Simulation summary

cesium lithium yttrium telluride CsLiYTe3 in Cmcm
functional: DFT (r2SCAN)
least plasma energy over polarisations: 1.13 eV
ratio of the second-greatest to the greatest of the three principal plasma energies: 0.59
share of sunlight that a flat surface absorbs: 72 %
plasmonic quality −ε1/ε2 at 1550 nm: 0.84
reflectance at 1550 nm: 62 %
contrast of the reflectance between polarisations at 1550 nm: 42 points

La4SbTe2 in I-42d
functional: r2SCAN+rVV10
least plasma energy over polarisations: 1.55 eV
ratio of the second-greatest to the greatest of the three principal plasma energies: 1
share of sunlight that a flat surface absorbs: 47 %
transmittance of daylight through a film 10 nm thick: 68 %
plasmonic quality −ε1/ε2 at 633 nm: 0.96
reflectance at 633 nm: 57 %